Calculated properties

Cu2MnFeS4 in Pm; r²SCAN; total magnetization: 0.00 μB per formula unit
LiMnNi4O8 in #119; PBE+U (remark: another spin order may be lower); magnetic moment: 7.99 μB/formula unit
Y2Cu2O5 in #33; r²SCAN; total magnetic moment per formula unit: 0.00 μB
Co4Ni3Cu in P2/m; PBEsol+SOC (remark: another spin order may be lower); total magnetic moment: 8.35 μB/formula unit
full-Heusler Li2TlBi; r²SCAN; net magnetic moment: 0.00 μB/formula unit
Ba3As4 in #43; r²SCAN+rVV10; magnetic moment: 0.00 μB per formula unit
monoclinic AgO; r²SCAN; net moment m per formula unit: 0.00 μB
CoCr2Se4 in #12; r²SCAN (remark: other calculations of this phase find no net moment); magnetic moment per formula unit: 7.14 μB